According to PBE, perovskite YbRbF3 has a net magnetic moment of 0.12 μB per formula unit.
According to r²SCAN+D3(BJ)+SOC, monoclinic VF3 (C2/m) (remark: another spin order may be lower) has a net magnetic moment of 2.0 μB per formula unit.
At the rev-vdW-DF2 level, cubic SF7B (P2_13) shows a net magnetic moment of 0.00 μB per formula unit.
According to r²SCAN, cubic BiLaRa2O6 (Fm-3m) has a net magnetic moment of 0.00 μB per formula unit.